Calculated properties

Tin-119 Mössbauer spectra of K₅GaSn₂ (#11) was studied in r2SCAN, where its mean isomer shift δ with respect to CaSnO₃ or SnO₂ equals 2.06 mm/s.
Within r2SCAN+rVV10, tin-119 Mössbauer spectra of SnI₂ (tin diiodide) (#12) is found to have a mean isomer shift δ with respect to CaSnO₃ or SnO₂ of 3.92 mm/s.